| compound | symmetry | system | theory | remark | result |
|---|---|---|---|---|---|
| tetragonal AgCsCl2 | - | - | r2SCAN+rVV10 shifted to the HSE06 gap | - | refractive index at long wavelengths 1.76; electronic permittivity 3.11; refractive index at 589 nm 1.79; birefringence at long wavelengths 0.004; birefringence at 589 nm 0.002; Abbe number 35 |
| InAsSe3 | Cmc2_1, no. 36 | In_As center, at the allowed chemical potentials that minimize its formation energy | r2SCAN+rVV10 with HSE06 band edges | further charges may be stable | formation energy with Fermi level at valence band top (charge 0) 0.04 eV; formation energy with Fermi level at valence band top (charge -1) 1.43 eV; formation energy with Fermi level at valence band top (charge -2) 2.72 eV |
| Ag2In2SeS3 | C2 | In vacancy, in the growth that favours it most | r2SCAN+rVV10 with HSE06 band edges | further charges may be stable | formation energy with Fermi level in mid gap 2.50 eV |
| Gd4Si3S12 | R3c | - | r²SCAN | - | formation energy -1.6 eV/atom |
| HfTeH2 | R3m | - | mBEEF | - | volume 13 Å³/atom |
| Pt in place of Ni at the interface of NiAl(001) on GaAs(001) | - | 1.56×10¹⁴ per cm² | r²SCAN | an idealized interface; this method failed its lab check on Si and Ge | energy relative to the main interface site (in place of Ni, in the second atomic layer of NiAl) 0.00 eV; energy relative to the main interface site (in place of Ni, in the interior of NiAl) 0.13 eV |
| YOF | Pnma, no. 62 | Zr_Y center, at the allowed chemical potentials that minimize its formation energy | r2SCAN with HSE06 band edges | further charges may be stable | formation energy with Fermi level in mid gap -0.48 eV |
| strontium tin arsenide SrSn2As2 | R-3m, no. 166 | - | HSE06 with spin–orbit coupling | - | undoped conductivity over relaxation time (300 K) 0.61 ×10¹⁸ per Ω m s; undoped conductivity over relaxation time (600 K) 3.3 ×10¹⁸ per Ω m s; undoped conductivity over relaxation time (900 K) 7.6 ×10¹⁸ per Ω m s |
| Ba3LaZnWReO12 | R3m | - | r2SCAN with spin–orbit coupling | - | valence spin splitting 0.00 meV; conduction spin splitting 4 meV; conduction spin splitting coefficient α 0.07 eV Å |
| YScBi2O8 | P2 | - | DD-r2SCANH+SOC | - | computed band gap 3.1 eV |
| Y3AuZn2 intermetallic | P-3m1, no. 164 | - | r2SCAN+SOC | - | volume 23 Å³/atom |
| Pu2NCl3 | Iba2 | - | r2SCAN+U | - | electrons per atom (filled shells, Cl 3p) 5.3; band centre from the valence band top (filled shells, Cl 3p) -4.07 eV |